First-principles data

[DFT-HSE06] monoclinic Ba(IO3)2 (space group C2/c): κ_lat (a axis, 300 K, HSE06 BTE) = 1.06 W/(m·K), BTE-calculated LTC along the b axis at 300 K using HSE06 = 0.66 W/(m·K), lattice thermal cond. κ_latt ∥ c (T = 300 K, HSE06, Boltzmann eq.) = 1.26 W/(m·K), Λ50 at 300 K (phonon BTE, HSE06) = 8.1 nm, direction-averaged LTC in the isotopically pure limit at 300 K (phonon BTE at the HSE06 level) = 1.03 W/(m·K), proportion of heat-carrying phonon scattering due to 4-phonon interactions at 300 K (Peierls-Boltzmann equation, HSE06 hybrid functional) = 15.1 %
[DFT-HSE06] cubic Sr2Ta2O7 (space group Fd-3m): κ_lat (a axis, 300 K, HSE06 BTE) = 4.74 W/(m·K), BTE-calculated LTC along the b axis at 300 K using HSE06 = 4.74 W/(m·K), lattice thermal cond. κ_latt ∥ c (T = 300 K, HSE06, Boltzmann eq.) = 4.74 W/(m·K), Λ50 at 300 K (phonon BTE, HSE06) = 13.1 nm, direction-averaged LTC in the isotopically pure limit at 300 K (phonon BTE at the HSE06 level) = 4.78 W/(m·K), proportion of heat-carrying phonon scattering due to 4-phonon interactions at 300 K (Peierls-Boltzmann equation, HSE06 hybrid functional) = 14.0 %
[DFT-HSE06] kyawthuite (BiSbO4): κ_lat (a axis, 300 K, HSE06 BTE) = 8.15 W/(m·K), BTE-calculated LTC along the b axis at 300 K using HSE06 = 6.47 W/(m·K), lattice thermal cond. κ_latt ∥ c (T = 300 K, HSE06, Boltzmann eq.) = 9.52 W/(m·K), Λ50 at 300 K (phonon BTE, HSE06) = 31.4 nm, direction-averaged LTC in the isotopically pure limit at 300 K (phonon BTE at the HSE06 level) = 7.72 W/(m·K), proportion of heat-carrying phonon scattering due to 4-phonon interactions at 300 K (Peierls-Boltzmann equation, HSE06 hybrid functional) = 9.7 %
[DFT-HSE06] orthorhombic Sc2TiO5 (space group Cmc21): κ_lat (a axis, 300 K, HSE06 BTE) = 9.91 W/(m·K), BTE-calculated LTC along the b axis at 300 K using HSE06 = 7.99 W/(m·K), lattice thermal cond. κ_latt ∥ c (T = 300 K, HSE06, Boltzmann eq.) = 9.61 W/(m·K), Λ50 at 300 K (phonon BTE, HSE06) = 49.9 nm, direction-averaged LTC in the isotopically pure limit at 300 K (phonon BTE at the HSE06 level) = 9.18 W/(m·K), proportion of heat-carrying phonon scattering due to 4-phonon interactions at 300 K (Peierls-Boltzmann equation, HSE06 hybrid functional) = 7.1 %
[DFT-HSE06] MgHg4Te5 (space group I-4m2) (remark: k-mesh untested): κ_lat (a axis, 300 K, HSE06 BTE) = 1.10 W/(m·K), BTE-calculated LTC along the b axis at 300 K using HSE06 = 1.10 W/(m·K), lattice thermal cond. κ_latt ∥ c (T = 300 K, HSE06, Boltzmann eq.) = 0.89 W/(m·K), direction-averaged LTC in the isotopically pure limit at 300 K (phonon BTE at the HSE06 level) = 1.04 W/(m·K), HSE06 BTE lattice thermal conductivity κL in the best-conducting direction at 300 K = 1.10 W/(m·K)
[DFT-HSE06] orthorhombic Mg2GaAsN4 (space group Pmn21): κ_lat (a axis, 300 K, HSE06 BTE) = 68.62 W/(m·K), BTE-calculated LTC along the b axis at 300 K using HSE06 = 46.89 W/(m·K), lattice thermal cond. κ_latt ∥ c (T = 300 K, HSE06, Boltzmann eq.) = 67.76 W/(m·K), Λ50 at 300 K (phonon BTE, HSE06) = 295.0 nm, direction-averaged LTC in the isotopically pure limit at 300 K (phonon BTE at the HSE06 level) = 63.17 W/(m·K), proportion of heat-carrying phonon scattering due to 4-phonon interactions at 300 K (Peierls-Boltzmann equation, HSE06 hybrid functional) = 2.0 %
[DFT-HSE06] cubic Mg2Si: κ_lat (a axis, 300 K, HSE06 BTE) = 11.65 W/(m·K), BTE-calculated LTC along the b axis at 300 K using HSE06 = 11.65 W/(m·K), lattice thermal cond. κ_latt ∥ c (T = 300 K, HSE06, Boltzmann eq.) = 11.65 W/(m·K), Λ50 at 300 K (phonon BTE, HSE06) = 26.5 nm, direction-averaged LTC in the isotopically pure limit at 300 K (phonon BTE at the HSE06 level) = 12.50 W/(m·K), proportion of heat-carrying phonon scattering due to 4-phonon interactions at 300 K (Peierls-Boltzmann equation, HSE06 hybrid functional) = 8.0 % [measured: thermal conductivity 7.91 W/(m K), thermal conductivity 7.9 W/(m K) (antifluorite, lattice part)]
[DFT-HSE06] Co4ZnGa11 (space group P2/m) (remark: without scattering by electrons; metallic, and in good metals electrons carry most of the heat; the lattice part leaves out scattering by electrons, so may be too high): κ_lat (a axis, 300 K, HSE06 BTE) = 3.14 W/(m·K), BTE-calculated LTC along the b axis at 300 K using HSE06 = 2.27 W/(m·K), lattice thermal cond. κ_latt ∥ c (T = 300 K, HSE06, Boltzmann eq.) = 3.05 W/(m·K), direction-averaged LTC in the isotopically pure limit at 300 K (phonon BTE at the HSE06 level) = 2.83 W/(m·K), HSE06 BTE lattice thermal conductivity κL in the best-conducting direction at 300 K = 3.15 W/(m·K)
[DFT-HSE06] inverse spinel MgGa2O4 (space group Imma): κ_lat (a axis, 300 K, HSE06 BTE) = 31.03 W/(m·K), BTE-calculated LTC along the b axis at 300 K using HSE06 = 28.31 W/(m·K), lattice thermal cond. κ_latt ∥ c (T = 300 K, HSE06, Boltzmann eq.) = 27.60 W/(m·K), Λ50 at 300 K (phonon BTE, HSE06) = 197.3 nm, direction-averaged LTC in the isotopically pure limit at 300 K (phonon BTE at the HSE06 level) = 29.40 W/(m·K), proportion of heat-carrying phonon scattering due to 4-phonon interactions at 300 K (Peierls-Boltzmann equation, HSE06 hybrid functional) = 3.2 % [measured: MgGa2O4 (spinel, Fd-3m): thermal conductivity 16.26 W/(m K) (single crystal, 298 K)]
[DFT-HSE06] tetragonal Zr2TiO6 (space group P42/mnm): κ_lat (a axis, 300 K, HSE06 BTE) = 4.42 W/(m·K), BTE-calculated LTC along the b axis at 300 K using HSE06 = 4.42 W/(m·K), lattice thermal cond. κ_latt ∥ c (T = 300 K, HSE06, Boltzmann eq.) = 4.56 W/(m·K), Λ50 at 300 K (phonon BTE, HSE06) = 5.3 nm, direction-averaged LTC in the isotopically pure limit at 300 K (phonon BTE at the HSE06 level) = 4.53 W/(m·K), proportion of heat-carrying phonon scattering due to 4-phonon interactions at 300 K (Peierls-Boltzmann equation, HSE06 hybrid functional) = 19.9 %